- silver gold fluoride (AgAuF5) [P-1, triclinic], (010) surface, terminated by a half layer of Au over F: r2SCAN surface energy γ 0.2 J/m^2
- intermetallic Pt2Zn [P2/m, monoclinic], (001) surface: r2SCAN surface energy γ 1.2 J/m^2
- zirconium platinum silicide (Zr2PtSi2) [Immm, orthorhombic], (100) surface, 7.6 Å slab: PBEsol surface energy γ 2.4 J/m^2
- TlBa2NbO6 [R-3m], (10-14) surface: r2SCAN (remark: perhaps lowered by a distortion) surface energy γ 0.8 J/m^2
- WPt2 [Immm], (010) surface, 7.9 Å film: HSE06 (remark: doubtful: it includes the strain energy of another functional's geometry) surface energy γ 3.2 J/m^2
- titanium chromium cobalt arsenide (Ti2CrCoAs2) [P21/m, monoclinic], (11-1) surface: r2SCAN+rVV10 surface energy γ 2.1 J/m^2
- sodium calcium iridium oxide (NaCa3IrO6) [R-3c, rhombohedral], (11-20) surface: r2SCAN surface energy γ 1.0 J/m^2
- BaGeP2 [I-42d], (110) surface, 5.1 Å film: PET-OMAD-S (machine-learned potential) surface energy γ 0.5 J/m^2
- La2Si2ON4 [P21, monoclinic], (201) surface: PBEsol surface energy γ 1.2 J/m^2
- A15 Nb3Ga [Pm-3n, cubic], (211) surface, terminated by Nb over NbGa: r2SCAN surface energy γ 2.0 J/m^2
- tricopper arsenide (Cu3As) [Pm-3m, cubic], (211) surface: r2SCAN surface energy γ 0.9 J/m^2
- Mn4GaC2As [P-6m2, hexagonal], (11-20) surface, 5.8 Å slab: PET-OMat-S (machine-learned potential) surface energy γ 1.6 J/m^2